First-principles data

* R-3m HgIn(01-12) on I-42m Cu2CdSnTe4(103): r2SCAN+rVV10 with HSE06 band edges (remark: this method failed a lab check: a barrier's change between two metals on one substrate) electron barrier 0.20 eV, hole barrier 0.31 eV
* hexagonal Y₆Ca₂RaO₁₂ (P6̄): r2SCAN electron mass (in the ab plane) 2.4 m_e, electron mass (along c) 0.23 m_e
* CuInGa (Pmmm): r2SCAN resistivity times mean free path along worst axis 13.4 ×10⁻¹⁶ Ω m²
* LaInPO (R-3m), (01-15) surface, ending in O over In, from the bulk band edges: r2SCAN surface ionization energy 4.1 eV
* CuIn3Sb2Te2 (P-4m2), -2% uniaxial strain along [100]: PET-OMAD-S (machine-learned potential) (remark: without LO-TO splitting) highest zone-center phonon 185 cm-1
* orthorhombic Ga₅Rh₃La₂ (Ibam): r2SCAN volume 19 Å³/atom
* tetragonal Zn₂OS (I4̄2d), vacancy on the oxygen sublattice: DD-RSH-CAM (remark: further charges may be stable) transition level above valence band (+2/0) 1.87 eV, transition level below conduction band (+2/0) 1.47 eV
* orthorhombic GaCdRb₂Sb₂ (Ibam): r2SCAN+rVV10 quadrupole coupling size (Sb) 132 MHz, highest NQR line (Sb) 37.9 MHz
* film of Y (0001) on MgO (001) (rock salt structure): r2SCAN+rVV10 (remark: this method failed its lab check) work of separation 0.89 J/m², work of adhesion (at most twice the metal's surface energy) 0.89 J/m², contact angle 105 degrees
* cubic La₆Sb₄O₁₂Te₃ (Fd3̄m): r2SCAN energy above hull 0.0 meV/atom, cohesive energy 5.61 eV/atom, density 6.47 g/cm³, formation energy with spin-orbit coupling -2.615 eV/atom
* tetragonal PtRh₂MgB (P4/mmm): r2SCAN theoretical band gap with spin-orbit coupling 0.00 eV
* Ca2PaPuO8 (Cmmm): r2SCAN shifted to the HSE06 gap theoretical onset above band gap 0.24 eV, onset of direct absorption at 10 per μm 3.24 eV, direct absorption at 589 nm 0.00 per μm, efficiency of an ideal solar cell 0.5 μm thick by direct absorption 6.7 %
* amorphous In43Sn32Al25 oxide: r2SCAN+rVV10 (remark: a learned potential made the glass; this method failed its lab check; its conductivities tend to be low) Allen-Feldman thermal conductivity at 300 K 0.795 W/(m K), thermal diffusivity at 300 K 0.322 mm²/s
* monoclinic Sr(OH)Br (strontium hydroxide bromide) (C2/m): r2SCAN field gradient Vzz (Br) 1.90 ×10²¹ V/m², field gradient's asymmetry (Br) 0.02, quadrupole coupling size (Br) 14.1 MHz, highest NQR line (Br) 7.07 MHz
* rhombohedral SrTl₃Cs₃I₈ (R3̄m): r2SCAN+rVV10 field gradient Vzz (Cs) -5.02 ×10²¹ V/m², field gradient's asymmetry (Cs) 0.01, quadrupole coupling size (Cs) 0.416 MHz, highest NQR line (Cs) 0.089 MHz, field gradient Vzz (Tl) 2.68 ×10²¹ V/m², field gradient's asymmetry (Tl) 0.40
* cristobalite-type boron phosphate, neutral vacancy on the phosphorus sublattice, in the phosphorus-rich limit: r2SCAN formation energy 13.5 eV
* α-bismuth ferrite: r2SCAN+U+rVV10, with HSE06's ε∞ highest vibration at Γ, with the longitudinal shift 663 cm⁻¹
* rhombohedral Ir₉Y₂Ca (R3̄m), iridium-193 Mössbauer spectra: r2SCAN mean isomer shift against Ir metal 0.92 mm/s
* C20H24Br2N8O6S2 (P-1): r2SCAN+rVV10 hole mass (along a) 14 m_e
* triclinic C₂₈H₂₂N₂O₁₈Sm₂ (P1̄), vacancy on the hydrogen sublattice, on the 2i (0.43, 0.39, 0.93) site: r2SCAN+rVV10 with HSE06 band edges zero phonon line (hole capture at charge -1) 2.99 eV, relaxation energy (hole capture at charge -1) 0.72 eV, mean phonon energy (hole capture at charge -1) 104 meV, classical barrier to nonradiative capture (hole capture at charge -1) 1.77 eV, emission peak if radiative (hole capture at charge -1) 2.26 eV, emission width at 300 K (hole capture at charge -1) 0.66 eV
* Sn8Te7Se (R3m): r2SCAN+rVV10 bulk modulus 37 GPa
* trigonal Bi₂LaLi₃ (P3̄m1): r2SCAN hole mass (in the ab plane) 1.1 m_e, hole mass (along c) 0.15 m_e
* EuHgSnS4 (Ama2), neutral Eu vacancy, 28-atom cell, from the pure elements: HSE06 (remark: doubtful: it includes the strain energy of another functional's geometry) formation energy 6.3 eV
* orthorhombic MnMg₁₄SrO₁₆ (Pmmm): r2SCAN+U distance to the next valence band of its spin 0.93 eV
* antifluorite lithium telluride (Fm3̄m), 300 K: r2SCAN cubic forces at classical thermal displacements percent of harmonic 29, four phonon percent of heat carrying phonons scattering 14, tunnelling percent of conductivity 2
* monoclinic SnCuCl₃ (Pm): PBEsol mean distance from the Cu site to its 5 nearest neighbours 2.529 Å
* rhombohedral PtMgO₃ (R3c): r2SCAN + spin-orbit coupling (remark: The undoped crystal's own electrons and holes change the coefficient by 10 μV/K or more up to 10¹⁸ per cm³ at 900 K, and the second set's often at heavier doping and lower temperature too. Those values hang on the gap, and on giving electrons and holes the same relaxation time. r2SCAN usually makes a gap too narrow. HSE06 gives these bands a gap of 2.71 eV) undoped conductivity over relaxation time (a, 900 K) 0.0023 ×10¹⁸ per Ω m s, undoped conductivity over relaxation time (c, 900 K) 0.0020 ×10¹⁸ per Ω m s
* I41md TaAs(001) on Cmcm Hf3AlN(010): r2SCAN+rVV10 shortest distance across 2.85 Å
* NbVMn2 (Fm-3m): RPA@r2SCAN formation energy -0.2 eV/atom
* C15 Ir₂La: r2SCAN states at the Fermi level per eV per atom of its element (La 5d) 0.16, states at the Fermi level per eV per atom of its element (La 4f) 0.024, states at the Fermi level per eV per atom of its element (Ir 5d) 0.34
* Sc5Ir3 (P63/mcm), neutral Sc vacancy (8-fold site), 32-atom cell, Ir-rich: SevenNet-l3i5 (machine-learned potential) formation energy 0.7 eV
* tetragonal ZrSc₄ (I4/m): HISS density of states within about 0.2 eV of the Fermi level 0.841 states/eV per atom